| crystal | symmetry | theory | result |
|---|---|---|---|
| CrTa5 | C2/m, #12 | HSEsol | conventional cell volume 200.1 Å³; number of atoms in the cell 12 |
| RuSi2 | Cmce, #64 | r²SCAN | volume of the unit cell 668.6 Å³; number of atoms in the cell 48 |
| antimony sulfoiodide | F-43m, #216 | r²SCAN+rVV10 | conventional cell volume 1666 Å³; number of formula units Z 16 |
| In6Al2Pd2Ce | C2/m, #12 | PET-OMat-S (machine-learned potential) | volume of the conventional unit cell (Z = 2) 493.1 Å³ |